compound, space group, method, melting point [K], ΔH_fus (DFT-corrected potential) [kJ/mol], solid-to-liquid volume change predicted by a DFT-corrected ML potential [%]
intermetallic Zr5CuSn3, #193, "PET-MAD corrected by r2SCAN, by thermodynamic integration", 2081, 337.5, 7.2
actinium protactinium oxide AcPaO4, #166, "PET-MAD corrected by r2SCAN, by thermodynamic integration", 2301, 123.0, 10.1